crystal, symmetry, functional, remark, refractive index, birefringence
Li2MoO4, R-3, r2SCAN, "of the electrons alone, at long wavelengths", 1.67, 0.00333
CuMgVO4, Cmcm, "r2SCAN+U, of the electrons alone, at long wavelengths", -, 2.150, 0.421